Simulation summary

We ran HSE06 hybrid DFT on Cs₃Ce₂PuTe₆ in C2/m and found that its computed minimum direct energy gap is 2.23 eV.
When In5P3Te3 in Pmm2 is calculated with HSE06 hybrid DFT, the computed minimum direct energy gap is 0.30 eV and the computed band gap in the presence of spin-orbit coupling is 0.28 eV.
When Ba₂InTe₄ in P-1 is calculated with r²SCAN+rVV10, the computed minimum direct energy gap is 0.79 eV and the computed band gap in the presence of spin-orbit coupling is 0.71 eV.
When RbRh₅S₈ in C2/m is calculated with HSE06 hybrid DFT, the computed minimum direct energy gap is 1.74 eV and the computed band gap in the presence of spin-orbit coupling is 1.43 eV.
We ran HSE06 hybrid DFT on CoRuF₆ in R-3 and found that its computed minimum direct energy gap is 2.42 eV.
When Sr₂CaPN in P4/mmm is calculated with r2SCAN meta-GGA, the computed minimum direct energy gap is 0.66 eV.
When KDyGe₂O₆ in C2/c is calculated with HSE06 hybrid DFT (remark: 4f levels left out), the computed minimum direct energy gap is 5.44 eV.
We ran HSE06 hybrid DFT on TlSrBr₂Cl in Cmcm and found that its computed minimum direct energy gap is 4.90 eV, its computed band gap in the presence of spin-orbit coupling is 4.34 eV and its computed lowest direct energy gap with spin–orbit effects is 4.68 eV.
When chopinite magnesium phosphate is calculated with HSE06 hybrid DFT, the computed minimum direct energy gap is 7.25 eV and the computed band gap in the presence of spin-orbit coupling is 7.05 eV.
When Li₃GdNb₂₀O₃₂ in P1 is calculated with HSE06 hybrid DFT, the computed minimum direct energy gap is 0.54 eV.
When MgZnS2 in I-42d is calculated with HSE06 hybrid DFT, the computed minimum direct energy gap is 3.89 eV, the mass per unit volume is 2.99 g/cm³ and the formation energy ΔE_cp relative to the most competing phases is 19 meV/atom.
When Cs2AgInCl6 double perovskite in Fm-3m is calculated with r2SCAN meta-GGA, the computed minimum direct energy gap is 1.55 eV.